Calculated properties

BaCeO8V2 in P-3m1
functional: r2SCAN meta-GGA
mean Bader charge (Ba): 1.69 e
mean Bader charge (Ce): 2.49 e
mean Bader charge (V): 2.26 e
mean Bader charge (O): -1.09 e

TaWN in P31m, No. 157, C$_{\mathrm{N}}$ defect (site 2 of 2), substituted fraction x = 1/9
functional: HSE06 hybrid DFT
substitution energy: 0.41 eV

Sr3W2O3N4 in Fmm2
functional: HSE06 with spin-orbit coupling
band gap with spin-orbit coupling in HSE06: 1.66 eV
spin splitting at the valence edge in HSE06: 0.000 meV
linear coefficient of the valence edge's spin splitting in HSE06: 0.01 eV Å
share of Rashba's pattern in the valence edge's spins in HSE06: 0.00 %
spin splitting at the conduction edge in HSE06: 348 meV
valley splitting of the valence edge in HSE06: 0.000 meV

a-Si$_{0.9}$Sr$_{0.1}$O$_{1.9}$ gate dielectric on GaN
functional: r2SCAN with hybrid band edges
remark: a learned potential made the glass
hole barrier: 1.366 eV